BeZnSnGeP4 (I-4)
functional: r²SCAN
cell volume: 319.4 Å³
number of formula units Z: 2

LaAgSb2 (P4/nmm)
functional: r²SCAN
cell volume: 215.2 Å³
number of formula units Z: 2
volume per atom: 26.90 Å³

Hf4NbPtBi2 (I4/mcm)
functional: r²SCAN
cell volume (32 atoms): 673.0 Å³

Li2FeTiO4 (Imma)
functional: r²SCAN+U
cell volume: 298.6 Å³
number of formula units Z: 4
volume per atom: 9.330 Å³

Zn4GaSi (Pmmm)
functional: SG4
cell volume (6 atoms): 89.09 Å³

TiIrSi (P-62m)
functional: r²SCAN
cell volume (9 atoms): 129.9 Å³

Ti4TaCrSi4 (P3m1)
functional: HSE
remark: doubtful
cell volume (10 atoms): 177.3 Å³

Al5B2P7 (Imm2)
functional: PET-OMat-S+D3(BJ) (machine-learned potential)
cell volume (Z = 2): 487.9 Å³

CoTcO3 (R3c)
functional: r²SCAN
cell volume (hexagonal axes, Z = 6): 314.4 Å³

Na2PuHfS4 (P2/m)
functional: r²SCAN
cell volume: 172.7 Å³
number of atoms in the cell: 8
volume per atom: 21.59 Å³

SrTeF6 (C2/m)
functional: HSE
cell volume: 363.2 Å³
number of atoms in the cell: 16
volume per atom: 22.70 Å³

Ca2BN2Cl (Pnma)
functional: r²SCAN
cell volume (Z = 4): 408.9 Å³
volume per atom: 17.04 Å³

Y3ScS4 (Pm-3m)
functional: r²SCAN
cell volume: 163.0 Å³
number of formula units Z: 1
volume per atom: 20.37 Å³

YSc2InAlN5 (Imm2)
functional: GGA-PBEsol
cell volume: 232.0 Å³
number of formula units Z: 2

LiSnBr3 (Cmc2_1)
functional: r²SCAN+rVV10
cell volume: 623.4 Å³
number of atoms in the cell: 20

Sc2MoN3 (C222)
functional: r²SCAN
cell volume (Z = 8): 518.9 Å³

barium pentafluoroaluminate (BaAlF5) (C2/c)
functional: r²SCAN
cell volume (Z = 4): 392.0 Å³
volume per atom: 14.00 Å³

ScGaAlN3 (P3m1)
functional: PET-MAD-S 1.6 (machine-learned potential)
cell volume: 57.75 Å³
number of formula units Z: 1

Ir5Ga4Sn (I4mm)
functional: r²SCAN
cell volume: 299.8 Å³
number of atoms in the cell: 20

Y8AuGe3Te4 (R-3m)
functional: r²SCAN+rVV10
cell volume (hexagonal axes): 1312 Å³
number of formula units Z: 3

shandite-type Ni3Sn2S2 (R-3m)
functional: r²SCAN
cell volume (hexagonal axes, Z = 3): 342.1 Å³

NiSeS (Imma)
functional: r²SCAN+rVV10
cell volume: 436.8 Å³
number of formula units Z: 8

dolomite-type MgCdC2O6
functional: GGA-PBEsol
cell volume (hexagonal axes): 309.0 Å³
number of atoms in the cell: 30
volume per atom: 10.30 Å³

ScCu2AlO4 (P-3m1)
functional: GGA-PBEsol
cell volume: 90.21 Å³
number of formula units Z: 1
volume per atom: 11.28 Å³

(NH4)2Be2NiF8·6H2O (P2_1/c)
functional: r²SCAN+U+rVV10
cell volume: 643.5 Å³
number of formula units Z: 2

Mg4TeSe3 (P-3m1)
functional: r²SCAN+rVV10
cell volume: 173.9 Å³
number of formula units Z: 1
volume per atom: 21.74 Å³

Rb2PbCl6 (Fm-3m)
functional: PET-OMAD-S (machine-learned potential)
cell volume: 1063 Å³
number of atoms in the cell: 36

PbSi5 (C2/m)
functional: PET-OMat-S (machine-learned potential)
cell volume: 559.7 Å³
number of atoms in the cell: 24

Ir4PtAl5 (P4/mmm)
functional: PET-OMAD-S (machine-learned potential)
remark: doubtful: it relaxed to a cell whose proportions differ from the given one's by over 8%
cell volume: 135.4 Å³
number of formula units Z: 1

Rb4PdBr2 (P4/mmm)
functional: r²SCAN+rVV10
cell volume (7 atoms): 277.1 Å³

Sc2SCl2 (C2/m)
functional: r²SCAN
cell volume: 214.8 Å³
number of atoms in the cell: 10

Rb2UHfO6 (P4/mmm)
functional: r²SCAN
cell volume (10 atoms): 149.7 Å³